DFT results

r2SCAN gives WFe4Pt5 [P4/mmm] an asymmetry parameter η of the W EFG tensor of 0.00. r2SCAN gives HfMnRhPt [I-4m2] an asymmetry parameter η of the Hf EFG tensor of 0.00, an electric field gradient V_zz at Mn of 1.52 ×10²¹ V/m² and an asymmetry parameter η of the Mn EFG tensor of 0.00. r2SCAN predicts that Nb4AuC2S [P-6m2] has an asymmetry parameter η of the C EFG tensor of 0.00, an electric field gradient V_zz at S of 3.65 ×10²¹ V/m², an asymmetry parameter η of the S EFG tensor of 0.00, a S quadrupolar coupling constant C_Q (absolute value) of 6.12 MHz and a position of the highest-frequency peak in the sulfur NQR spectrum of 3.06 MHz. r2SCAN predicts that TaNbPt [Fmm2] has an asymmetry parameter η of the Ta EFG tensor of 0.90, a Ta quadrupolar coupling constant C_Q (absolute value) of 294 MHz, a position of the highest-frequency peak in the tantalum NQR spectrum of 57.4 MHz, an electric field gradient V_zz at Nb of -3.80 ×10²¹ V/m² and an asymmetry parameter η of the Nb EFG tensor of 0.64. r2SCAN gives NbPt4Be3 [P4/mmm] an asymmetry parameter η of the Nb EFG tensor of 0.00. r²SCAN+U gives Sr4NiFe3O12 [Im-3m] an asymmetry parameter η of the Fe EFG tensor of 0.00. r2SCAN gives Li2HfTiPt2In2 [P-4m2] an asymmetry parameter η of the Ti EFG tensor of 0.00, a Ti quadrupolar coupling constant C_Q (absolute value) of 2.63 MHz and a position of the highest-frequency peak in the titanium NQR spectrum of 0.565 MHz.